Calculations on orthorhombic TiLi₂GeO₅ (Aem2) with HSE06 yield a calculated direct gap E_g^dir of 5.82 eV.

With r2SCAN+U, we obtain for monoclinic SFMO (C2/m) a calculated direct gap E_g^dir of 0.67 eV.

Calculations on rhombohedral ScKO₂ (R3̄m) with HSE06 yield a calculated direct gap E_g^dir of 5.90 eV.

Calculations on B2 thallium chloride with HSE06+D3 yield a calculated direct gap E_g^dir of 2.73 eV and a crystal density of 7.29 g/cm³. Experiment gives it a smallest direct gap of 3.42 eV and a density of 7 g/cm³ (CsCl type (B2)).

With HSE06, we obtain for monoclinic In₂Se₂S (Cm) a calculated direct gap E_g^dir of 1.74 eV.

Calculations on hexagonal ordered Sn₀.₅Ge₀.₅ (P6₃mc) with HSE06+D3 yield a calculated direct gap E_g^dir of 0.18 eV, a calculated E_g^SOC of 0.00 eV, a crystal density of 5.75 g/cm³ and an energy relative to competing phases of 46 meV atom⁻¹.

With HSE06, we obtain for Li3WO3N (R3m) a calculated direct gap E_g^dir of 5.70 eV and a calculated E_g^SOC of 5.64 eV.

Calculations on LiAlS2 (I-42d) with HSE06 yield a calculated direct gap E_g^dir of 4.56 eV.

Calculations on matlockite-type bismuth oxyiodide with HSE06+D3 yield a calculated direct gap E_g^dir of 2.60 eV and a crystal density of 8.39 g/cm³. In the lab, it shows a smallest direct gap of 1.94 eV (298 K, optical absorption) and a density of 7.922 g/cm³.

Calculations on Ba2Bi2O2Se3 (C2/m) with r2SCAN+rVV10 yield a calculated direct gap E_g^dir of 1.67 eV.

With HSE06, we obtain for double perovskite AgTlCs₂Cl₆ a calculated direct gap E_g^dir of 0.74 eV. In the lab, it shows a band gap of 1.96 eV (double perovskite, direct, parity-forbidden transition).

With r²SCAN, we obtain for trigonal potassium hexafluorogermanate a calculated direct gap E_g^dir of 7.29 eV.